Computed values

According to DFT (PBEsol), CsAgO2 in C2/c has a volume of the conventional unit cell (Z = 4) of 383.4 Å³ and a volume per atom of 23.96 Å³.
According to DFT (r2SCAN), Ti3Se in Cmcm has a unit-cell volume (Z = 4) of 260.5 Å³.
At the PET-MAD-S 1.6 (machine-learned potential) level, Mg5SSeTe3 in R3m shows a conventional cell volume (hexagonal axes) of 892.9 Å³ and a number of formula units Z of 3.
According to DFT (r2SCAN), Ti3Hg3B4 in P-3m1 has a volume of the conventional unit cell of 131.9 Å³, a number of atoms in the cell of 10 and a volume per atom of 13.19 Å³.